DFT results

| compound | symmetry | case | functional | thermopower at 300 K for a doping level of 1e+18 cm⁻³ [uV/K] | thermopower at 300 K for a doping level of 1e+19 cm⁻³ [uV/K] | thermopower at 300 K for a doping level of 1e+20 cm⁻³ [uV/K] | thermopower at 300 K for a doping level of 1e+21 cm⁻³ [uV/K] |
|---|---|---|---|---|---|---|---|
| SrZnOTe | No. 186 | free holes | HSE06 + SOC | 431 | 240 | 87 | 16 |